SOGGA gives L10 RhV a density of electronic states g(E) within roughly 0.4 eV on either side of the Fermi level of 1.103 states/eV per atom.
MS1 predicts that GaPt₂Zr (space group P4₂/mmc, no. 131) has a density of electronic states g(E) within roughly 0.4 eV on either side of the Fermi level of 0.514 states/eV per atom.
r2SCAN gives AuPt₃B₄ (space group C222, no. 21) a density of electronic states g(E) within roughly 0.4 eV on either side of the Fermi level of 0.274 states/eV per atom.
r2SCAN+rVV10 predicts that NiIrTiSc (space group F4̄3m, no. 216) has a density of electronic states g(E) within roughly 0.4 eV on either side of the Fermi level of 0.822 states/eV per atom.
LDA gives a neutral Se monovacancy (V_{Se}) (next to 1 Ag and 3 Sn) in Sn₃CoAg₂Se₈ (space group R3̄m, no. 166) (28-atom cell) a density of electronic states g(E) within roughly 0.4 eV on either side of the Fermi level of 0.334 states/eV per atom, a near-EF spin polarization of 6.85 %, a total spin moment per cell of 0.666 Bohr magnetons and a max. atomic spin moment ms of 0.679 Bohr magnetons.
HSE06 gives a neutral Co monovacancy (V_{Co}) in spinel copper cobaltite (28-atom cell) (remark: doubtful: the run may have ended in a false, metastable or unconverged electronic or spin state) a density of electronic states g(E) within roughly 0.4 eV on either side of the Fermi level of 0.094 states/eV per atom and a near-EF spin polarization of -99.21 %.
r2SCAN+rVV10 predicts that neutral Se on the Mo site (Se_{Mo}) (next to 5 Se and 1 Te) in Mo₂Ta₂Se₇Te (space group Pm, no. 6) (24-atom cell) has a density of electronic states g(E) within roughly 0.4 eV on either side of the Fermi level of 0.404 states/eV per atom.
SOGGA gives Ga on the Ti site (Ga_{Ti}) in α-AuTi (1 in 16) a density of electronic states g(E) within roughly 0.4 eV on either side of the Fermi level of 0.618 states/eV per atom.
HSE06 gives Sc4Zn3AgSn4 (space group Imm2) a density of electronic states g(E) within roughly 0.4 eV on either side of the Fermi level of 0.330 states/eV per atom.
PBEsol predicts that Co₅IrSc₆ (space group Cmmm, no. 65) (+4.5% uniaxial strain along [001]) has a density of electronic states g(E) within roughly 0.4 eV on either side of the Fermi level of 0.512 states/eV per atom, a near-EF spin polarization of 1.03 % and a uniaxial stress (+ tensile, − compressive) of 5.240 GPa.
r2SCAN gives Pt on the Ag site (Pt_{Ag}) in AgIrCa₂C (space group P4/mmm, no. 123) (1 in 6) a density of electronic states g(E) within roughly 0.4 eV on either side of the Fermi level of 0.330 states/eV per atom.
r2SCAN-L gives WNb₂CN₂ (space group P6̄m2, no. 187) a density of electronic states g(E) within roughly 0.4 eV on either side of the Fermi level of 0.241 states/eV per atom.